Calculated properties

InGa5As6 [P3m1] / r2SCAN / volume of the conventional unit cell (12 atoms) 284.1 Å³
Sc5AlN6 [C2/m] / SevenNet-0 (machine-learned potential) / unit cell volume (Z = 2) 264.3 Å³
K4Au4SeS3 [Pm] / r2SCAN+SOC / volume of the unit cell (12 atoms) 378.6 Å³ / volume per atom 31.55 Å³
Sr2AlGaP4O16 [C2/m] / PBEsol / cell volume V 601.2 Å³ / number of formula units Z 2
Cs2Hg3Se4 [Ibam] / r2SCAN+rVV10 / unit cell volume (36 atoms) 1155 Å³
Sc2HfC3 [Immm] / r2SCAN / cell volume (12 atoms) 152.0 Å³ / volume per atom 12.67 Å³
Al2SbAs [Ima2] / PET-OMAD-S+D3(BJ) (machine-learned potential) / conventional cell volume 803.7 Å³ / number of atoms in the cell 32
calcium iridate [P6322] / LDA / unit cell volume (Z = 2) 129.5 Å³ / volume per atom 12.95 Å³
Ta4Co3Au2 [I4/mcm] / r2SCAN / cell volume (Z = 4) 550.4 Å³ / volume per atom 15.29 Å³
Hf2Pt2AlSb [I-42d] / MACE-MPA-0+D3(BJ) (machine-learned potential) / cell volume (Z = 4) 487.1 Å³
Ca2Co2CuO5 [Amm2] / PBEsol (remark: doubtful) / unit cell volume (Z = 2) 227.0 Å³
Ca6PuO8 [Fm-3m] / r2SCAN / unit-cell volume 898.2 Å³ / number of atoms in the cell 60
In4SbAs3 [P-43m] / SevenNet-l3i5 (machine-learned potential) / unit cell volume 249.7 Å³ / number of atoms in the cell 8
K4Nb2S11 [Pca21] / vdW-DF3-opt2 / volume of the conventional unit cell 1714 Å³ / number of formula units Z 4 / volume per atom 25.20 Å³
AgGaSn2 [P4/mmm] / LDA / volume of the conventional unit cell (Z = 1) 83.84 Å³
Ge3Sn3N8 [R-3m] / r2SCAN / unit-cell volume (hexagonal axes) 485.2 Å³ / number of formula units Z 3 / volume per atom 11.55 Å³